DFT results

With DFT (r2SCAN), we obtain for NiInZrSe3 [P2_1/m, no. 11] a Bader partial charge averaged over Ni sites of 0.23 e, a Bader partial charge averaged over In sites of 0.73 e, a Bader partial charge averaged over Zr sites of 1.94 e and a Bader partial charge averaged over Se sites of -0.97 e. With DFT (LDA), we obtain for ScFe [Pm-3m] a net magnetic moment μ of 0.27 μB/atom. Calculations on CdMnIn2Cl6 [R-3, no. 148] with r²SCAN+U+rVV10 yield a valence-band hole effective mass within the ab plane of 3.8 m0 and a hole eff. mass (c direction) of 1.1 m0. With DFT (r2SCAN), we obtain for AcCrO3 [Pm-3m, no. 221] a Néel transition temperature of 337 K, a molecular-field ordering temperature of 475 K, a Curie–Weiss temperature of -530 K, a magnon bandwidth W of 84 meV and a maximum spin wave speed c_max of 29 km s⁻¹. Calculations on BaSbAs [P2_1/m, no. 11] with DFT (r2SCAN) yield a cell volume per atom of 33.0 Å^3/atom. With DFT (PBEsol), we obtain for CsCl-type ScAl a cell volume per atom of 18.7 Å^3/atom. Calculations on AcLaTl2Te4 [P2/m, no. 10] with DFT (PBEsol) (remark: doubtful) yield a CBM effective mass of 0.62 m0. With DFT (r2SCAN), we obtain for Ca4RhH12 [Im-3m, no. 229] a ρ of 2.61 g/cm^3, an energy relative to the most stable decomposition products of 168 meV/atom, a cohesive energy of 2.88 eV atom⁻¹ and a density of states at the Fermi level of 0.09 per eV per atom. With r²SCAN+SOC, we obtain for NaHgPO4 [Cmcm] a spin splitting ΔEVB of 0.00 meV, a k-linear spin-splitting coefficient of the valence band of 0.00 eV Å, a SOC-induced conduction-band spin splitting of 0.00 meV and a SOC-induced spin-splitting parameter α (conduction band) of 0.00 eV Å. Calculations on Ti2RuIr [P4/mmm, no. 123] with DFT (r2SCAN) (remark: metallic, and in good metals electrons carry most of the heat) yield a bulk/shear modulus ratio of 2.47, a longitudinal speed of sound of 5.75 km s⁻¹, a shear wave velocity of 2.95 km s⁻¹, an average sound velocity of 3.30 km s⁻¹, a Debye temperature of 402 K and a κ_min of 1.1 W/(m·K). With DFT (r2SCAN), we obtain for La2Pd8B [Amm2, no. 38] an ε″ (interband, 3 eV) of 13 and an ε″ (interband, 5 eV) of 7.1. Calculations on Hf2RuAu6 [C2/m] with DFT (r2SCAN) yield an ε″ (interband, 0.5 eV) of 40, an ε″ (interband, 0.75 eV) of 29, an ε″ (interband, 1 eV) of 30, an ε″ (interband, 1.25 eV) of 26, an ε″ (interband, 1.5 eV) of 27 and an ε″ (interband, 2 eV) of 21. With r²SCAN-L, we obtain for AgAlSTe [I2_12_12_1, no. 24] (remark: doubtful: it includes the strain energy of another functional's geometry) a formation energy of -0.63 eV atom⁻¹. Calculations on holes in MgZnSe2 [Pmn21] with r²SCAN+SOC yield a thermoelectric power (TEP) at 600 K with doping of 1e+18 per cubic centimetre of 638 μV/K, a thermoelectric power (TEP) at 600 K with doping of 1e+19 per cubic centimetre of 440 μV/K, a thermoelectric power (TEP) at 600 K with doping of 1e+20 per cubic centimetre of 248 μV/K and a thermoelectric power (TEP) at 600 K with doping of 1e+21 per cubic centimetre of 95 μV/K. Calculations on Ba8AsP3Br4 [R-3m] with DFT (r2SCAN) yield an Eg (r2SCAN, no SOC) of 1.41 eV. Calculations on SrMoSiO6 [Pc, no. 7] with DFT (r2SCAN) yield a calculated minimum direct band gap of 3.36 eV. With DFT (r2SCAN), we obtain for Li2Mg4Si2Te [P-3m1, no. 164] (carriers: holes, per-atom: 0.1) a superconducting Tc at 0.1 holes/atom (r2SCAN) of 0.0 K, an anisotropic Tc at a doping of 0.1 holes per atom (r2SCAN) of 0.0 K, an e-ph coupling parameter for 0.1 doped holes per atom using the r²SCAN functional of 0.25 and an Allen–Dynes log-average phonon frequency (0.1 holes/atom, r2SCAN) of 21.7 meV. With r²SCAN+U and HSE06, we obtain for ilmenite-type MnVO3 [P-1, no. 2] a static relative permittivity of 19.6. With r²SCAN+rVV10, we obtain for CdTe2 [Pa-3, no. 205] an incompressibility of 47 GPa. With rSCAN, we obtain for AuIrO2 [P63/mmc] (remark: doubtful: it includes the strain energy of another functional's geometry) a formation energy of -0.42 eV atom⁻¹. With DFT (r2SCAN), we obtain for ScHfCo2 [Fm-3m, no. 225] a volume dependence of the magnetic moment, ∂ln m/∂ln V of 1.76 and a bulk modulus B of 131 GPa. With r²SCAN+rVV10, we obtain for Cs3Dy3HfS8 [R-3m, no. 166] a CBM effective mass of 0.55 m0. With hybrid DFT (HSE06), we obtain for AgNiF6 [R-3, no. 148] a calculated minimum direct band gap of 0.84 eV. Calculations on YAgGa6 [P4/mmm, no. 123] with DFT (r2SCAN) yield a cell volume per atom of 19.1 Å^3/atom.